DFT results

[PBE] Ti2CN [P-3m1]: unit cell volume = 39.83 Å³, number of formula units Z = 1
[AM05] BiLaKCsSe₄ [P2/m, monoclinic]: unit cell volume = 267.0 Å³, number of atoms in the cell = 8, volume per atom = 33.37 Å³
[r²SCAN+SOC] VTi₂B₂ [P4/mbm, tetragonal]: unit cell volume (Z = 2) = 110.8 Å³, volume per atom = 11.08 Å³
[r2SCAN] Sr₃TeO₆ [R3̄, rhombohedral]: unit cell volume (hexagonal axes) = 450.0 Å³, number of atoms in the cell = 30
[MACE-MPA-0 (machine-learned potential)] rocksalt PrAs: unit cell volume (Z = 4) = 226.5 Å³
[r²SCAN+D3(BJ)] TlZnF₆ [P1̄, triclinic]: unit cell volume (Z = 1) = 108.6 Å³
[r2SCAN] Cu₃Sr₂S₅ [Immm, orthorhombic]: unit cell volume (20 atoms) = 406.2 Å³, volume per atom = 20.31 Å³
[r2SCAN] AuWTi [P3̄m1, trigonal]: unit cell volume = 97.64 Å³, number of atoms in the cell = 6